DFT results

Nb4WGe3 in I4/mcm was studied in r²SCAN, where its calculated Eg equals 0.00 eV.

LiLa2NbO6 (lithium lanthanum niobium oxide) in P21/c was studied in HISS, where its calculated Eg equals 5.85 eV.

Measurements on CaO (Fm-3m) find a band gap of 6.9 eV (direct, from optical data). Within B3LYP, rock-salt CaO in Fm-3m (on the r2SCAN structure) is found to have a calculated Eg of 5.67 eV.

Within HSE06, ordered Hg0.5Cd0.5Se in P-4m2 is found to have a calculated Eg of 0.64 eV.

As measured, Ge0.2Si0.8 (alloy, amorphous) has an optical gap of 1.62 eV (film, hydrogenated (a-Si1-xGex:H), glow discharge). Within PBEsol, ordered Ge0.2Si0.8(001) surface in I41/amd (13.7 Å film, hydrogen-capped) is found to have a calculated Eg of 0.79 eV.

C2H8NNaO6P2 in P-1 was studied in HSE06, where its calculated Eg equals 7.23 eV.

Within B1WC, RaIn2Br6 (radium indium bromide) in R3 is found to have a calculated Eg of 3.51 eV.

Within HSE06, chromium diarsenide (CrAs2) in Pnnm is found to have a calculated Eg of 0.00 eV.